First-principles data

ScHfBr4F2 (space group P-1)
functional: r²SCAN+rVV10
cell volume V: 392.6 Å³
number of atoms in the cell: 16
volume per atom: 24.54 Å³

Sr4SeSI4 (space group C2/m)
functional: PET-OMAD-S+D3(BJ) (machine-learned potential)
unit-cell volume: 688.3 Å³
number of atoms in the cell: 20

calcite-type CdCO₃
functional: GGA-PBEsol
unit cell volume (hexagonal axes): 344.4 Å³
number of atoms in the cell: 30

Li₂Ga₂SeS₃ (space group C2)
functional: GGA-PBEsol
cell volume V: 333.5 Å³
number of formula units Z: 2

InAl₇As₈ (space group Pmm2)
functional: PET-OMAD-S (machine-learned potential)
cell volume: 376.0 Å³
number of formula units Z: 1
volume per atom: 23.50 Å³

BaPtNi (space group Imma)
functional: HISS+SOC
cell volume (Z = 4): 232.9 Å³

BiRuO3 (space group R3m)
functional: MACE-MPA-0 (machine-learned potential)
conventional cell volume (hexagonal axes, Z = 3): 202.0 Å³

ThMg3 (space group P63/mmc)
functional: r²SCAN
unit cell volume (8 atoms): 206.6 Å³
volume per atom: 25.83 Å³

BaAu₂Si₂ (space group I4/mmm)
functional: vdW-DF2
unit cell volume: 243.2 Å³
number of atoms in the cell: 10

Hg₄ZnSe₄Te (space group Imm2)
functional: GGA-PBEsol
unit cell volume: 574.5 Å³
number of formula units Z: 2

LiSb₃O₄Br₂ (space group Amm2)
functional: GGA-PBEsol
conventional cell volume: 343.0 Å³
number of formula units Z: 2

SnIr₃O₈ (space group Immm)
functional: GGA-PBEsol
conventional cell volume (24 atoms): 262.8 Å³

TmNi₂B₂C (space group I4/mmm)
functional: RPBE
unit cell volume: 131.3 Å³
number of formula units Z: 2
volume per atom: 10.94 Å³

Sn₂MoS₂Se₄ (space group P-3m1)
functional: r²SCAN+rVV10
remark: doubtful: two programs disagree under rVV10
unit cell volume: 215.7 Å³
number of formula units Z: 1

La₂Cu (space group P-3m1)
functional: SCAN
unit cell volume (3 atoms): 90.51 Å³

LiGaTi₂O₆ (space group P4/mmm)
functional: GGA-PBE
volume of the unit cell: 113.8 Å³
number of formula units Z: 1

α-Ti
functional: GGA-PBEsol
cell volume V: 33.27 Å³
number of atoms in the cell: 2

wurtzite LiI
functional: rSCAN
volume of the unit cell (Z = 2): 133.2 Å³

Fe₃GaTl₂ (space group P4/mmm)
functional: MACE-MPA-0 (machine-learned potential)
unit cell volume: 99.96 Å³
number of formula units Z: 1

GaAlSb₂ (space group Pmm2)
functional: r²SCAN
cell volume V: 350.5 Å³
number of formula units Z: 3
volume per atom: 29.21 Å³

NiCo₃S₄ (space group Pmn2₁)
functional: r²SCAN+rVV10
volume of the unit cell: 276.5 Å³
number of formula units Z: 2

HfZr3O8 (space group P1)
functional: r²SCAN
conventional cell volume: 135.9 Å³
number of formula units Z: 1
volume per atom: 11.33 Å³

Cu2InBTe2Se2 (space group P1)
functional: HISS
volume of the conventional unit cell: 184.5 Å³
number of atoms in the cell: 8

RbBaCl₃ (space group P4/mbm)
functional: r²SCAN
cell volume V: 388.3 Å³
number of formula units Z: 2

BaVO₃ (space group Pm-3m)
functional: MACE-MPA-0 (machine-learned potential)
unit cell volume: 64.39 Å³
number of formula units Z: 1
volume per atom: 12.88 Å³

HfTi₃ (space group P4/mmm)
functional: GGA-PBEsol
cell volume V: 71.62 Å³
number of formula units Z: 1

L10 PdFe
functional: GGA-PBEsol
unit cell volume (2 atoms): 26.36 Å³
volume per atom: 13.18 Å³

Bi₂VO₅ (space group Ama2)
functional: r²SCAN+U
conventional cell volume (Z = 12): 1346 Å³

Ag₂ZnO₄ (space group I4₁/a)
functional: GGA-PBEsol
unit cell volume: 319.9 Å³
number of formula units Z: 4
volume per atom: 11.43 Å³

NiSn (space group Pm-3m)
functional: CHGNet 0.3.0 (machine-learned potential)
unit cell volume: 32.89 Å³
number of atoms in the cell: 2

ZnSn₂SiO₅ (space group P2₁/c)
functional: r²SCAN+rVV10
volume of the unit cell: 520.2 Å³
number of atoms in the cell: 36
volume per atom: 14.45 Å³

SrAgIn₂Ge (space group I4mm)
functional: MS-B86bl
unit cell volume: 250.6 Å³
number of atoms in the cell: 10
volume per atom: 25.06 Å³